First-principles data

CuHfO3 (space group P21) | DFT (r2SCAN) | volume of the unit cell (Z = 8): 444.0 Å³ | volume per atom: 11.10 Å³
TiVGeC (space group P63mc) | DFT (r2SCAN) | volume of the unit cell (Z = 2): 99.92 Å³ | volume per atom: 12.49 Å³
Ga<sub>3</sub>CuSc<sub>2</sub> (space group P3m1) | PET-OMAD-S (machine-learned potential) | volume of the unit cell (Z = 1): 100.3 Å³
L12 triiron aluminide | DFT (r2SCAN) | volume of the unit cell: 48.36 Å³ | number of formula units Z: 1 | volume per atom: 12.09 Å³
wurtzite boron arsenide (space group P6<sub>3</sub>mc) | rSCAN | volume of the unit cell: 54.70 Å³ | number of formula units Z: 2
CuPt-ordered In<sub>2</sub>SbAs | HISS | volume of the unit cell (hexagonal axes): 372.1 Å³ | number of formula units Z: 3
In<sub>2</sub>H<sub>2</sub>Cl<sub>3</sub>F (space group Fmmm) | PET-MAD-S 1.6 (machine-learned potential) | volume of the unit cell: 700.2 Å³ | number of formula units Z: 4
CoY (space group Cmcm) | DFT (r2SCAN) | volume of the unit cell: 160.3 Å³ | number of formula units Z: 4
CuTi<sub>2</sub> (space group I4/mmm) | DFT (r2SCAN) | volume of the unit cell (Z = 2): 91.20 Å³
MnLi<sub>2</sub>Si<sub>2</sub>O<sub>6</sub> (space group Fdd2) | r²SCAN+U | volume of the unit cell: 1014 Å³ | number of formula units Z: 8 | volume per atom: 11.52 Å³
Na3Ag2Cu(CN)6 (space group C2/m) | DFT (r2SCAN) | volume of the unit cell: 607.3 Å³ | number of formula units Z: 2
mercury(II) chloride (space group Pnma) | r²SCAN+rVV10 | volume of the unit cell: 316.4 Å³ | number of formula units Z: 4
PbSr<sub>2</sub>BaSb<sub>2</sub>O (space group I4mm) | DFT (PBEsol) | volume of the unit cell (Z = 2): 420.2 Å³ | volume per atom: 30.01 Å³
InCdZn<sub>2</sub>Zr<sub>8</sub>C<sub>4</sub> (space group Imm2) | DFT (PBEsol) | volume of the unit cell (Z = 2): 552.6 Å³ | volume per atom: 17.27 Å³
Mg2HgZnS4 (space group Cm) | DFT (PBEsol) | volume of the unit cell: 659.9 Å³ | number of formula units Z: 4
strontium orthostannate (space group Cmce) | r²SCAN+D3(BJ) | volume of the unit cell: 412.0 Å³ | number of formula units Z: 4 | volume per atom: 14.72 Å³
delta-Al<sub>3</sub>Pd<sub>2</sub> (space group P-3m1) | EAM (force field) | volume of the unit cell (5 atoms): 88.52 Å³ | volume per atom: 17.70 Å³
BiLaO<sub>2</sub>Cl<sub>2</sub> (space group P4mm) | PET-OMAD-S (machine-learned potential) | volume of the unit cell (6 atoms): 113.3 Å³ | volume per atom: 18.88 Å³
Ta<sub>6</sub>C<sub>2</sub>N (space group P-31m) | DFT (r2SCAN) | volume of the unit cell (9 atoms): 122.2 Å³
Tl<sub>2</sub>GeTe<sub>5</sub> (space group I4/mcm) | DFT (PBE) | volume of the unit cell (32 atoms): 1096 Å³
Zn<sub>13</sub>Mg<sub>10</sub>Cu<sub>2</sub>Te<sub>24</sub> (space group Pm) | DFT (r2SCAN) | volume of the unit cell: 1462 Å³ | number of formula units Z: 1
NbV (space group Fd-3m) | BEEF-vdW | volume of the unit cell: 254.5 Å³ | number of formula units Z: 8 | volume per atom: 15.90 Å³
Ga<sub>3</sub>P<sub>2</sub>As (space group P3m1) | rSCAN | volume of the unit cell: 127.8 Å³ | number of formula units Z: 1
GaTi<sub>4</sub>C<sub>2</sub>S (space group P-6m2) | DFT (r2SCAN) | volume of the unit cell (Z = 1): 104.5 Å³
In<sub>2</sub>GaNaCl<sub>6</sub> (space group R-3) | DFT (PBEsol) | volume of the unit cell (hexagonal axes): 762.4 Å³ | number of formula units Z: 3
LiLuSeTe (space group P3m1) | DFT (PBEsol) | volume of the unit cell (Z = 1): 106.0 Å³ | volume per atom: 26.51 Å³
trigonal tellurium (space group P3<sub>1</sub>21) | PBE+D3 | volume of the unit cell: 99.44 Å³ | number of atoms in the cell: 3
mercury indium selenide (space group Aem2) | DFT (PBEsol) | volume of the unit cell (Z = 4): 788.6 Å³
Sn<sub>2</sub>GeN<sub>4</sub> (space group P2<sub>1</sub>/m) | DFT (PBE) | volume of the unit cell (14 atoms): 221.0 Å³ | volume per atom: 15.79 Å³
Mn5Pt6Ga (space group Immm) | DFT (r2SCAN) | volume of the unit cell (Z = 2): 353.5 Å³
SnZrHf<sub>2</sub>S<sub>8</sub> (space group P2) | rev-vdW-DF2 | volume of the unit cell (Z = 1): 270.4 Å³ | volume per atom: 22.53 Å³
Cu<sub>2</sub>Ni<sub>2</sub>Co<sub>3</sub> (space group R3m) | DFT (PBEsol) | volume of the unit cell (hexagonal axes): 223.2 Å³ | number of formula units Z: 3 | volume per atom: 10.63 Å³